Formula; Space group; Method; States at the Fermi level [per eV per atom]
Ba2Ag3GaGe4; P-4m2, #115; r2SCAN; 0.42
Sc4CoRhCu2; R-3m, #166; r2SCAN; 0.60
La5IrSe4; I4/mmm, #139; r²SCAN+rVV10; 0.59
MgPd8Sn2; Immm; r2SCAN; 0.32